Task: estimate the r2SCAN with HSE06 band edges result for PdGa5 in contact with ZnSe(001) (remark: this method failed its lab check).
Answer: electron injection barrier 0.87 eV and hole injection barrier 1.43 eV

Task: estimate the G0W0+BSE result for CoCl2 (Fm-3m) (remark: not the ground state).
Answer: E_B of the lowest-lying direct exciton 2.845 eV

Task: estimate the DFT-HSE06 result for Rb2LiAsF6 (Fm-3m).
Answer: E_form -2.58 eV per atom

Task: estimate the DFT-PBEsol result for Mg3Hf2TiIr3Ga3 (Imm2) (ε_biax = +1.2% in the (001) plane).
Answer: lowest zone-center optical phonon frequency (negative if imaginary) 59.78 cm^-1